DFT results

3C-SiC(110) covered by TaPd3 by DFT-r2SCAN => energy per unit interface area 1.74 J/m²
AlN(10-10) covered by ScIn3 by DFT-r2SCAN => energy per unit interface area 1.76 J/m²
Hf3Si2 on Si(001), with segregated Bi by DFT-r2SCAN => energy per unit interface area 1.34 J/m²
O-terminated diamond(001) covered by ZrC by DFT-r2SCAN => energy per unit interface area -4.12 J/m²
ZrB2 on Si(001) by DFT-r2SCAN => energy per unit interface area 2.03 J/m²
diamond(001) covered by V3Sn by DFT-r2SCAN => energy per unit interface area 3.04 J/m²
ZnO(000-1) covered by ZrRuSi by DFT-r2SCAN => energy per unit interface area -2.34 J/m²
Au5Sn on AlN(10-10) by DFT-r2SCAN => energy per unit interface area 1.58 J/m²
Si(110) covered by TiSi, with segregated Ge by DFT-r2SCAN => energy per unit interface area 1.37 J/m²
diamond(111) covered by LaPd5 by DFT-r2SCAN => energy per unit interface area 3.33 J/m²
CdZnTe2(001) covered by Zr3Si2 by DFT-r2SCAN => energy per unit interface area -0.09 J/m²
BeTe(110) covered by TiSi by DFT-r2SCAN => energy per unit interface area 0.95 J/m²
ZrSi on Si(001), with segregated In by DFT-r2SCAN => energy per unit interface area 1.56 J/m²
AlGaN2(0001) covered by V3B2 by DFT-r2SCAN => energy per unit interface area 1.63 J/m²
AlAs(001) covered by WGe2 by DFT-r2SCAN => energy per unit interface area 1.46 J/m²
AlGaSb2(110) covered by In by DFT-r2SCAN => energy per unit interface area 0.26 J/m²
InGaP2(001) covered by Y3Au2 by DFT-r2SCAN => energy per unit interface area -1.39 J/m²
diamond(001) covered by ZrN by DFT-r2SCAN => energy per unit interface area 4.05 J/m²
AlAs(001) covered by TiAl by DFT-r2SCAN => energy per unit interface area 0.640 J/m²
SiGe(001) covered by ZrSi2 by DFT-r2SCAN => energy per unit interface area 0.85 J/m²
Pt on AlN(000-1) by DFT-r2SCAN => energy per unit interface area 1.53 J/m²
c-BN(110) covered by HfGe2 by DFT-r2SCAN => energy per unit interface area 2.63 J/m²
HfC on AlSb(110) by DFT-r2SCAN => energy per unit interface area 0.978 J/m²
Ru2Si on CdZnTe2(110) by DFT-r2SCAN => energy per unit interface area 1.36 J/m²
GaN(10-10) covered by RuO2 by DFT-r2SCAN => energy per unit interface area -0.13 J/m²
diamond(111) covered by PtIn2 by DFT-r2SCAN => energy per unit interface area 4.39 J/m²
Si(001) covered by VSi2, with segregated Ca by DFT-r2SCAN => energy per unit interface area 1.40 J/m²
Si(111) covered by HfSi2, with segregated F by DFT-r2SCAN => energy per unit interface area 0.16 J/m²
GaN(000-1) covered by Nb3Pb by DFT-r2SCAN => energy per unit interface area 0.57 J/m²
GaAs(001) covered by YAg by DFT-r2SCAN => energy per unit interface area -1.28 J/m²
InAlAs2(001) covered by LaNi3 by DFT-r2SCAN => energy per unit interface area -0.98 J/m²
AlGaN2(000-1) covered by Pd5In3 by DFT-r2SCAN => energy per unit interface area 2.12 J/m²